First-principles data

formula, functional, valence offset (film less substrate) [eV], conduction offset (film less substrate) [eV]
R-3m CdCN2(01-12) on Pca21 ZrO2(110), r²SCAN+rVV10 with HSE06 band edges, 1.58, -0.319
Cmcm CaSO4(001) on F-43m AlP(110), r²SCAN+rVV10 with HSE06 band edges, -3.24, 2.71